Calculated properties

At the r2SCAN level, Zn2SeTe (space group #160) shows a cell volume V (hexagonal axes) of 304.6 Å³ and a number of atoms in the cell of 12.